Computed values

crystal, symmetry, theory, Abbe number νd calculated with HSE06 bands, "electronic dielectric constant ε∞ (HSE06, IPA)", optical absorption coefficient at 193 nm (HSE06 bands) [per μm]
F₈Fe₃Li₂, No. 2, HSE06 with independent particles, 70.1, 2.16, 1.68